First-principles data

- Pb2CdTe3 in Immm: PBEsol unit cell volume (Z = 2) 374.8 Å³
- K2O6SbTa in Fm-3m: PBEsol unit cell volume (Z = 4) 501.7 Å³
- C6MoRuSi4 in P3m1: OFR2 unit cell volume 133.0 Å³, number of atoms in the cell 12
- Al2HfNi3 in P-3m1: r²SCAN unit cell volume (Z = 1) 78.78 Å³
- Ga3InO6 in R3: GFN1-xTB (tight binding) unit cell volume (hexagonal axes) 331.9 Å³, number of atoms in the cell 30
- GaTi5 in Cmmm: mBEEF unit cell volume (Z = 2) 196.8 Å³
- CoCu3NiPt in Cm: MACE-MPA-0 (machine-learned potential) unit cell volume 298.2 Å³, number of atoms in the cell 24
- Mn3NiN in P4/nmm: r²SCAN+rVV10 unit cell volume (Z = 2) 115.4 Å³